With r2SCAN, for one domain at 0 K, we obtain for CdCu2S4Si in I-42m an absolute c-axis piezoelectric strain coefficient d_33 of 0.0 pC/N.